First-principles data

According to r2SCAN meta-GGA, MgZn<sub>7</sub>O<sub>8</sub> (magnesium zinc oxide) in F-43m, #216 has an atomic volume of 11.8 Å³ per atom.